First-principles data

CuTi2Ge (space group P4/mmm, no. 123), +0.5% isotropic strain within the (001) plane
functional: LDA (VWN)
density of states within about 0.2 eV of the Fermi level: 1.022 states/eV per atom
mean Fermi velocity: 2.520 10⁵ m/s

AgRb2CsF4 (space group Cmcm, no. 63)
functional: DFT-r2SCAN
mean Bader charge (Cs): 0.90 e
mean Bader charge (Rb): 0.88 e
mean Bader charge (Ag): 0.69 e
mean Bader charge (F): -0.84 e

LaCa3Te4 (space group Cmmm, no. 65)
functional: r2SCAN+rVV10
elastic constant (C11): 79.6 GPa
elastic constant (C12): 13.4 GPa
elastic constant (C13): 44.8 GPa
elastic constant (C22): 110 GPa
elastic constant (C23): 13.5 GPa
elastic constant (C33): 80.3 GPa

ZnBaNa2Sb2 (space group Pmc2_1, no. 26)
functional: r2SCAN+rVV10
field gradient Vzz (Ba): 5.87 ×10²¹ V/m²
field gradient's asymmetry (Ba): 0.58
quadrupole coupling size (Ba): 33.5 MHz
highest NQR line (Ba): 17.7 MHz
field gradient Vzz (Zn): 3.08 ×10²¹ V/m²
field gradient's asymmetry (Zn): 0.92

In2Ga3 (space group R-3m)
functional: DFT-r2SCAN
interband ε2 (3 eV): 8.2
interband ε2 (5 eV): 1.3

CrMn5Ru2 (space group C2)
functional: DFT-r2SCAN
states at the Fermi level per eV per atom of its element (Cr 3d): 0.56
states at the Fermi level per eV per atom of its element (Mn 3d): 0.36
states at the Fermi level per eV per atom of its element (Ru 4d): 0.65

corundum-type Nb2Mg4O9
functional: Boltzmann equation in the hybrid HSE06
share of the lattice thermal conductivity that is tunnelling between modes at 300 K by the Boltzmann equation in HSE06: 9.29 %
ratio of the best direction's lattice thermal conductivity to the worst's at 300 K by the Boltzmann equation in HSE06: 1.08
lattice thermal conductivity in its worst direction at 300 K by the Boltzmann equation in HSE06: 6.92 W/(m K)
mean width of the phonons, as a share of their frequency, in HSE06 at 300 K: 1.9 %
mean lattice thermal conductivity in HSE06 at 300 K: 7.1 W/(m K)

Ru2Ge (space group P-62m, no. 189)
functional: rSCAN
density of states within about 0.2 eV of the Fermi level: 0.770 states/eV per atom

Ni3Pt2Ru3Mn2 (space group P4/mmm, no. 123)
functional: AM05
remark: doubtful: it includes the strain energy of another functional's geometry
energy of formation: 0.07 eV per atom

Cu3Pt2Co (space group Pmmm, no. 47), +0.5% isotropic strain within the (001) plane
functional: PBEsol+SOC
net moment: 0.39 μB per atom

C15H13ClN2O2 (space group Cc, no. 9)
functional: r2SCAN+rVV10
energy above hull: 256 meV/atom
cohesive energy: 5.06 eV/atom
density: 1.49 g/cm³

alpha-quartz silicon(IV) oxide, Na_i
functional: DFT-HSE06
remark: the host may rearrange around Na_i(-1)
net spin moment (charge -1): 0 μB

Au2SrS2 (space group I4_1/amd, no. 141), V_Au
functional: r2SCAN+rVV10 with HSE06 band edges
transition level above valence band (+1/-1): 0.44 eV
transition level below conduction band (+1/-1): 1.99 eV

Cs2CaTe2 (space group Ibam)
functional: r2SCAN+rVV10
distance to the next valence band: 0.25 eV

PdRhBaSb2 (space group P4/nmm, no. 129)
functional: DFT-r2SCAN
nearest neighbours (Rh–Sb): 2.67 Å
nearest neighbours (Pd–Sb): 2.74 Å
nearest neighbours (Ba–Pd): 3.52 Å

hexagonal Gd2O2S (space group P-3m1)
functional: DFT-PBEsol
lowest optical phonon at the zone centre (negative if imaginary): 104.4 cm⁻¹

BaCl2·H2O (space group Pnma), N on O's site, in the growth that favours it most
functional: r2SCAN with HSE06 band edges
formation energy with Fermi level at valence band top (charge +1): 1.50 eV
formation energy with Fermi level at valence band top (charge 0): 3.54 eV
formation energy with Fermi level at valence band top (charge -1): 6.53 eV

Al2InB2As5 (space group C2, no. 5), 53% unlike-species pairs, Cm ordering
functional: DFT-PBEsol
energy relative to the Cm order with 37% unlike pairs: -8.531 meV/atom

Bi2PbTlCs (space group I-4m2, no. 119)
functional: r2SCAN+rVV10
permittivity at 633 nm (ε1): 12
permittivity at 633 nm (ε2): 16

KLi2ScI6 (space group R3)
functional: r2SCAN+rVV10
nearest neighbours (Sc–I): 2.89 Å
nearest neighbours (Li–I): 2.90 Å
nearest neighbours (K–I): 3.33 Å

WV4Zr (space group F-43m, no. 216), at 6 GPa
functional: HISS
lowest optical phonon at the zone centre (negative if imaginary): 169.8 cm⁻¹

SnHf3C (space group Cmcm, no. 63)
functional: DFT-r2SCAN
elastic constant (C44): 92.2 GPa
elastic constant (C55): 107 GPa
elastic constant (C66): 112 GPa

CsCl-type ZnGd
functional: DFT-r2SCAN
states at the Fermi level per eV per atom of its element (Gd 5d): 0.86
states at the Fermi level per eV per atom of its element (Gd 4f): 0.043
states at the Fermi level per eV per atom of its element (Zn 3d): 0.008

ZnAu7Ca2 (space group P-4m2, no. 115)
functional: DFT-r2SCAN
plasma frequency: 4.84 eV
rms Fermi velocity: 6.97 ×10⁵ m/s
resistivity times mean free path: 15.9 ×10⁻¹⁶ Ω m²
lowest plasma frequency: 4.59 eV
highest plasma frequency: 5.31 eV
resistivity times mean free path along best axis: 13.1 ×10⁻¹⁶ Ω m²